{"formula": "Na2SiBr6", "sg": "No. 225", "xc": "optB86b-vdW", "net spin moment [μB/atom]": 0.00}
{"formula": "La2Rb3H6", "sg": "No. 164", "xc": "DFT-PBE", "net spin moment [μB/atom]": 0.00}